Calculated properties

Compound; Theory; Remark; Result
Ni2Ga phase; r²SCAN; -; "relative volume change upon formation from the pure elements -14.6 %; formation enthalpy -87.3 kJ/mol; decomposition energy (compound minus competing phases) 8.7 kJ/mol; Young's modulus 171 GPa; bulk modulus B 191 GPa; shear modulus 63 GPa"
Au10In3 with nickel occupying 2 out of 20 gold sites; r²SCAN; -; "relative volume change upon formation from the pure elements -6.72 %; formation enthalpy -0.111 eV/atom; decomposition energy (compound minus competing phases) 0.021 eV/atom"
Cu10Sn3 with Ag on 10 of 20 Cu sites and Zn on 3 of 6 Sn sites; r²SCAN; it fails the test of stability; "relative volume change upon formation from the pure elements -2.90 %; formation enthalpy 0.0371 eV/atom; decomposition energy (compound minus competing phases) 0.074 eV/atom"
Ni3In with antimony occupying 3 out of 6 indium sites; r²SCAN; -; "relative volume change upon formation from the pure elements -17.2 %; formation enthalpy -0.0886 eV/atom; decomposition energy (compound minus competing phases) 0.031 eV/atom"
Cu5Sn4 with iron occupying 6 out of 15 copper sites; r²SCAN; -; "relative volume change upon formation from the pure elements -7.14 %; formation enthalpy 0.00565 eV/atom; decomposition energy (compound minus competing phases) 0.040 eV/atom"
Au5Zn8 phase; r²SCAN; -; "relative volume change upon formation from the pure elements -0.95 %; formation enthalpy -230.6 kJ/mol; decomposition energy (compound minus competing phases) 22.4 kJ/mol; Young's modulus 144.600 GPa; bulk modulus B 126.7 GPa; shear modulus 55.2 GPa"
Cu5Sn4 with zinc occupying 3 out of 15 copper sites; r²SCAN; -; "relative volume change upon formation from the pure elements -4.39 %; formation enthalpy -0.0085 eV/atom; decomposition energy (compound minus competing phases) 0.0529 eV/atom"
Cu7In3 phase; r²SCAN; -; "relative volume change upon formation from the pure elements -9.40 %; formation enthalpy -36.6 kJ/mol; decomposition energy (compound minus competing phases) -15.3 kJ/mol; Young's modulus 123.800 GPa; bulk modulus B 117.7 GPa; shear modulus 46.7 GPa"
NiGa5-based alloy with site fractions of 1/4 Pt on the Ni sublattice and 10/20 Al on the Ga sublattice; r²SCAN; -; "relative volume change upon formation from the pure elements -4.55 %; formation enthalpy -0.2699 eV/atom; decomposition energy (compound minus competing phases) 0.0568 eV/atom"
PdZn; r²SCAN; -; "relative volume change upon formation from the pure elements -5.14 %; formation enthalpy -116.2 kJ/mol; decomposition energy (compound minus competing phases) -46 kJ/mol; Young's modulus 163 GPa; bulk modulus B 160 GPa; shear modulus 61 GPa"
Ni3In-based alloy with site fractions of 7/18 Ag on the Ni sublattice and 2/6 Al on the In sublattice; r²SCAN; it fails the test of stability; "relative volume change upon formation from the pure elements -8.44 %; formation enthalpy -0.0284 eV/atom; decomposition energy (compound minus competing phases) 0.1872 eV/atom"
CuGa2 with Ag on 3 of 7 Cu sites and Al on 5 of 14 Ga sites; r²SCAN; it fails the test of stability; "relative volume change upon formation from the pure elements -1.75 %; formation enthalpy -0.0298 eV/atom; decomposition energy (compound minus competing phases) 0.065 eV/atom"